Calculated properties

## Ni2In3 (space group P-3m1), (10-10) surface, no spin
r2SCAN results
work function: 4.3 eV

## Ti2MnCoPt2Al2 (space group P-4m2)
r2SCAN results
resistivity times mean free path along worst axis: 134 ×10⁻¹⁶ Ω m²

## ZnMnSnS4 (space group Imma)
r2SCAN results
formation energy: -0.8 eV per atom

## cubic SrTiO3 (space group Pm-3m), interchange of one Sr atom and one Ti atom, charge: 0
r2SCAN results
energy to exchange two nearby atoms: 8.53 eV

## Ca5VO6 (space group C2/m)
HSE06 results
calculated band gap: 3.3 eV

## Li3CrF6 (space group Pna21)
r²SCAN+U results
energy above hull: 0.0 meV/atom
density: 3.14 g/cm³

## As substituting for Ge at the NiGe(212)/Ge(001) interface, 0.78×10¹⁴ per cm²
r2SCAN results
remark: the contact is strongly strained; the reference site may not be converged; an idealized interface; this method failed its lab check
segregation energy (from the interior of Ge): -0.82 eV
segregation energy (from the interior of NiGe): -0.25 eV

## BiS2 (space group P21), (101) surface, ending in S over Bi, from the bulk band edges
HSE06 results
surface electron affinity: 4.2 eV

## La3CSb (space group Cmcm)
r²SCAN+rVV10 results
band centre from the Fermi level (filled shells, Sb 5s): -9.21 eV
electrons per atom (filled shells, Sb 5p): 3.7
band centre from the Fermi level (filled shells, Sb 5p): -2.48 eV

## Zr4IrPd (space group P4/mcc)
r2SCAN results
states at Fermi level with spin-orbit coupling: 1.07 per eV per atom

## Hf2Mn3Ir (space group R-3m)
r2SCAN results
states at Fermi level with spin-orbit coupling: 0.74 per eV per atom
cohesive energy with spin-orbit coupling: 5.19 eV/atom

## Rb2KRhF6 (space group Fm-3m)
r2SCAN results
remark: has imaginary modes
electronic permittivity: 2.25
refractive index: 1.50
birefringence: 0.000
reflectance below the gap: 0.040
electronic polarisability: 12.4 Å³ per formula unit
highest polar longitudinal frequency: 579 cm-1